First-principles data

YIn3Br6 in P21/c | r2SCAN+rVV10 | field gradient Vzz (Y): -0.92 ×10²¹ V/m² | field gradient's asymmetry (Y): 0.89
Pb1 Sc2 Se4 in Pnma | r2SCAN+rVV10 | field gradient Vzz (Pb): 3.66 ×10²¹ V/m² | field gradient's asymmetry (Pb): 0.91
ScSnTe3 in P21/m | r2SCAN+rVV10 | field gradient Vzz (Sc): 0.29 ×10²¹ V/m² | field gradient's asymmetry (Sc): 0.13 | quadrupole coupling size (Sc): 1.54 MHz | highest NQR line (Sc): 0.329 MHz | field gradient Vzz (Sn): 3.86 ×10²¹ V/m² | field gradient's asymmetry (Sn): 0.06
F4 Hg1 Yb1 in P4/mmm | r²SCAN | field gradient Vzz (F): -0.86 ×10²¹ V/m² | field gradient's asymmetry (F): 0.02
F8 Li3 Ti1 in Cmcm | r²SCAN | field gradient Vzz (Ti): 1.11 ×10²¹ V/m² | field gradient's asymmetry (Ti): 0.01 | quadrupole coupling size (Ti): 6.61 MHz | highest NQR line (Ti): 1.42 MHz
LaY2MgO in P4/mmm | r²SCAN | field gradient Vzz (Mg): -0.23 ×10²¹ V/m² | field gradient's asymmetry (Mg): 0.00 | quadrupole coupling size (Mg): 1.13 MHz | highest NQR line (Mg): 0.338 MHz | field gradient Vzz (O): -1.19 ×10²¹ V/m² | field gradient's asymmetry (O): 0.00
Al4 La1 Pd6 in P$\bar{6}$m2 | r²SCAN | field gradient Vzz (La): -5.42 ×10²¹ V/m² | field gradient's asymmetry (La): 0.00 | quadrupole coupling size (La): 27.0 MHz | highest NQR line (La): 5.78 MHz
Ga1 Pt4 V5 in P4/mmm | r²SCAN | field gradient Vzz (Ga): -8.31 ×10²¹ V/m² | field gradient's asymmetry (Ga): 0.00 | quadrupole coupling size (Ga): 34.3 MHz | highest NQR line (Ga): 17.2 MHz
Cr2 Mg1 Pd9 in P4/mmm | r²SCAN | field gradient Vzz (Mg): 0.07 ×10²¹ V/m² | field gradient's asymmetry (Mg): 0.00 | quadrupole coupling size (Mg): 0.320 MHz | highest NQR line (Mg): 0.096 MHz | field gradient Vzz (Cr): 0.21 ×10²¹ V/m² | field gradient's asymmetry (Cr): 0.00
VWRu2 in P4/mmm | r²SCAN | field gradient Vzz (V): 2.18 ×10²¹ V/m² | field gradient's asymmetry (V): 0.00 | quadrupole coupling size (V): 2.75 MHz | highest NQR line (V): 0.588 MHz | field gradient Vzz (W): 3.04 ×10²¹ V/m² | field gradient's asymmetry (W): 0.00
C$_{13}$H$_{14}$N$_4$O$_3$S in P$\bar{1}$ | r2SCAN+rVV10 | field gradient Vzz (S): 2.05 ×10²¹ V/m² | field gradient's asymmetry (S): 0.41 | quadrupole coupling size (S): 3.44 MHz | highest NQR line (S): 1.77 MHz
Cr1 Ni9 V2 in P4/mmm | r²SCAN | field gradient Vzz (V): 0.00 ×10²¹ V/m² | field gradient Vzz (Cr): -1.20 ×10²¹ V/m² | field gradient's asymmetry (Cr): 0.00 | quadrupole coupling size (Cr): 4.37 MHz | highest NQR line (Cr): 2.18 MHz
Ba3 Pd3 Sn2 in Pnma | r²SCAN | field gradient Vzz (Sn): -8.16 ×10²¹ V/m² | field gradient's asymmetry (Sn): 0.69